DFT results

Compound, Symmetry, System, Method, Result
Ti2WAl3, "R-3m, No. 166", -, DFT-PBEsol, basal-plane ρλ 17.61 10⁻¹⁶ Ω m²; product of resistivity and electron mean free path along the c direction 9.180 10⁻¹⁶ Ω m²; Poisson's ratio (Hill) 0.225; polycrystalline longitudinal elastic wave velocity v_l 6.638 km s⁻¹; v_t (polycrystal) 3.956 km s⁻¹; Θ_D (elastic) 517.4 K
fcc calcium, -, +3% axial strain in the [111] direction, SCAN, basal-plane ρλ 11.86 10⁻¹⁶ Ω m²; product of resistivity and electron mean free path along the c direction 13.34 10⁻¹⁶ Ω m²